DFT results

When tetragonal PbGeSe2 [I41/amd, tetragonal] is calculated with DFT-LDA, the cell volume (Z = 4) is 387.8 Å³.
We ran SevenNet-0 (machine-learned potential) on tetragonal KHI2 [I4/mcm, tetragonal] and found that its cell volume (16 atoms) is 621.7 Å³.